Crystal & Symmetry & Case & Theory & Remark & Total spin magnetic moment of the cell [Bohr magnetons] & Maximum atom-resolved spin moment [Bohr magnetons] \\
\hline
GaAlPSb & P3m1 & neutral Al vacancy (next to 1 P and 3 Sb), 48-atom cell & r²SCAN & doubtful & 0.143 & 0.012 \\